Calculated properties

hexagonal yttrium disilicide; r²SCAN; second-largest principal plasma energy ħω_p as a fraction of the largest 1; flat-surface solar absorptance 30 %; luminous transmittance in daylight (10 nm film) 21 %; quasi-static Q$_{LSPR}$ (−ε$_1$/ε$_2$) at 633 nm 0.85; reflectivity R(λ = 633 nm) 71 %; absolute reflectance anisotropy between polarizations at 633 nm 26 points